crystal & symmetry & system & method & result \\
\hline
ScAg$_{2}$Mg & #225 & on the lattice of ScAg2Al & DFT-PBEsol & mean distance to the nearest neighbour 2.820 Å; mean distance from the Mg site to its 8 nearest neighbours 2.820 Å \\
rock-salt titanium nitride & - & +1% biaxial strain in the (110) plane, other dimensions held & DFT-PBEsol & mean distance to the nearest neighbour 2.113 Å; shortest distance from Ti to its first shell of neighbours 2.113 Å; longest distance from Ti to its first shell of neighbours 2.123 Å \\
TiH2 & I4/mmm & on the lattice of HfH2 & DFT-PBEsol & mean distance to the nearest neighbour 2.028 Å; mean distance from the Ti site to its 8 nearest neighbours 2.028 Å \\